First-principles data

formula & space group & system & method & remark & result \\
\hline
Ba3Sn2 & P4_32_12, tetragonal & - & DFT (r2SCAN) & - & bulk modulus B_0 28 GPa \\
Au6Ca2La & P6/mmm, hexagonal & - & DFT (r2SCAN) & - & elastic constant C11 133 GPa; elastic constant C12 119 GPa; elastic constant C13 41.7 GPa; elastic constant C33 66.6 GPa; elastic constant C44 17.8 GPa \\
baddeleyite-type niobium oxynitride & - & native O interstitial (O_i) & r²SCAN with HSE06 band edges & - & unpaired electron number in the q = +4 state 0.00; unpaired electron number in the q = +3 state 1; unpaired electron number in the q = +2 state 0.00; unpaired electron number in the q = +1 state 1; unpaired electron number in the q = 0 state 0.00; unpaired electron number in the q = -2 state 0.00 \\
Fe3TeO8 & P2 & at 300 K & r²SCAN+U & - & percentage ratio of third-order to harmonic forces under classical thermal sampling 14; percent of heat-carrying phonon scattering due to four-phonon processes 2; percentage contribution of tunneling to thermal conductivity 3 \\
MgO4TiZn & Cm, monoclinic & - & DFT (PBEsol) & - & ΔE_f -2.5 eV atom⁻¹ \\
SrSn3Te4 & R-3m & no spin & r²SCAN+rVV10 & - & ΔE_f -0.7 eV atom⁻¹ \\
IrNb7O40ReTa7(001) slab & Cm, monoclinic & - & DFT (r2SCAN) & may be polar & E_surf 0.9 J/m^2 \\
Cl8Cs3Re & P6_3mc, hexagonal & - & r²SCAN+rVV10 & - & Cs-site V_zz -10.1 ×10²¹ V/m²; EFG asymmetry parameter η at the Cs site 0.25; size of the Cs NMR quadrupolar coupling C_Q 0.839 MHz; highest NQR transition frequency for Cs 0.179 MHz; Re-site V_zz 20.3 ×10²¹ V/m²; EFG asymmetry parameter η at the Re site 0.00 \\
Mn3Co4Si & I4/mmm & - & DFT (r2SCAN) & - & cell volume per atom 11 Å3/atom \\
CsCl-type potassium bromide & - & - & r²SCAN+rVV10 & - & average Bader volume of K 21.2 Å³; average Bader volume of Br 39.5 Å³ \\
GeSi6Sn3 & R3m, rhombohedral & applied [0001]–[11-20] shear of +1.12% & DFT (r2SCAN) & without LO-TO splitting & highest phonon wavenumber at q = 0 (without LO–TO splitting) 464 cm-1 \\
CuGaMg3RhY3 & P-6, hexagonal & - & DFT (r2SCAN) & - & average Bader volume of Y 17.6 Å³; average Bader volume of Mg 8.5 Å³; average Bader volume of Rh 38.1 Å³; average Bader volume of Cu 39.5 Å³; average Bader volume of Ga 37.9 Å³ \\
Cu9Au2Zn & P4/mmm & - & DFT (r2SCAN) & - & interband imaginary permittivity ε″ at 3 eV 6.7; interband imaginary permittivity ε″ at 5 eV 5.7 \\
CuLa3S7Si & P6_3, hexagonal & S-site N (N_S), Wyck. 6c, x/a = 0.12, y/b = 0.59, z/c = 0.28 & r²SCAN with HSE06 band edges & - & emission linewidth at 300 K for electron capture by the 0 charge state 0.33 eV \\
BiNpO6Rb2 & Fm-3m, cubic & - & hybrid DFT (HSE06) & - & theoretical energy gap 2.3 eV \\
vertical PtTe2/MoSi2N4 heterostructure of monolayers & - & - & r²SCAN+rVV10 with HSE06 band edges & - & band offset CBM(PtTe2) − CBM(MoSi2N4) -0.249 eV \\